DFT results

[PET-OMat-S (machine-learned potential)] MgScRh (space group I4mm, no. 107) (remark: without LO-TO splitting): highest phonon wavenumber at q = 0 (without LO–TO splitting) = 310 1/cm
[r²SCAN] Ag2MgSiS4 (space group I-4, no. 82) (remark: without LO-TO splitting): highest phonon wavenumber at q = 0 (without LO–TO splitting) = 497 1/cm